Computed values

According to HSE, NpCs2B2O7 (space group No. 15) has a theoretical direct gap E_g^dir of 3.84 eV.